Compound	Symmetry	Functional	Density [g cm⁻³]
Na₃SrFe₂(PO₄)₃	R3̄c	r²SCAN+U	3.53